Calculated properties

1. AgAlSeS in I212121: r2SCAN meta-GGA frequency of the most intense IR-active phonon 410 cm-1, I<sub>IR</sub> of the strongest band 316 km/mol, total infrared intensity 1287 km/mol, frequency of the highest polar LO mode 468 cm-1
2. In<sub>2</sub>BP<sub>3</sub>O<sub>12</sub> in #176: r2SCAN meta-GGA frequency of the most intense IR-active phonon 1082 cm-1, I<sub>IR</sub> of the strongest band 2912 km/mol, total infrared intensity 14778 km/mol, frequency of the highest polar LO mode 1447 cm-1
3. double perovskite Ca2LuNbO6: r2SCAN meta-GGA frequency of the most intense IR-active phonon 328 cm-1, I<sub>IR</sub> of the strongest band 1378 km/mol, total infrared intensity 12118 km/mol, frequency of the highest polar LO mode 726 cm-1
4. pyrochlore Zr<sub>2</sub>Nd<sub>2</sub>O<sub>7</sub>: r2SCAN meta-GGA frequency of the most intense IR-active phonon 327 cm-1, I<sub>IR</sub> of the strongest band 7331 km/mol, total infrared intensity 13382 km/mol, frequency of the highest polar LO mode 667 cm-1